First-principles data

We ran r²SCAN+U on monoclinic Fe21Ga7O40 (C2, no. 5) and found that its cell volume (Z = 2) is 1470 Å³.